Computed values

Ta3Se2 in I4/mmm, tetragonal by rev-vdW-DF2 -> calculated band gap of a free layer 0.00 eV